Computed values

## Rb$_5$AuSb$_2$ in R-3m
r2SCAN+rVV10 results
ΔE$_{hull}$: 0.0 meV per atom
cohesive energy of the solid: 2.26 eV atom⁻¹
volumetric mass density: 4.53 g/cm3
DFT+SOC formation energy: -0.567 eV atom⁻¹